Calculated properties

barium lanthanum iron oxide (Ba₂LaFe₃O₉) [P-3m1] by r2SCAN+U → cell volume V (Z = 1) 183.6 Å³, volume per atom 12.24 Å³
yttrium platinum germanide (Y₂PtGe) [P2₁/m] by DFT (r2SCAN) → cell volume V 182.8 Å³, number of formula units Z 2
K2NiF4-type CrSr₂O₄ by DFT (PBE) → cell volume V 184.7 Å³, number of atoms in the cell 14
La-Y-Rh compound LaYRh₄ [F-43m] by DFT (r2SCAN) → cell volume V 435.8 Å³, number of formula units Z 4
HfBaAs₂O₈ [C2/m] by r2SCAN+D3(BJ)-ATM → cell volume V 375.8 Å³, number of atoms in the cell 24, volume per atom 15.66 Å³
scandium copper selenide (ScCuSe₂) [R-3m] by SevenNet-0 (machine-learned potential) → cell volume V (hexagonal axes, 12 atoms) 307.8 Å³
lanthanum thallium cobalt oxide (La₄TlCoO₈) [Cmmm] by PBE+U → cell volume V (Z = 2) 443.8 Å³
Zr2Ta3Os2Ir3 [Immm] by DFT (PBE) → cell volume V 348.8 Å³, number of formula units Z 2, volume per atom 17.44 Å³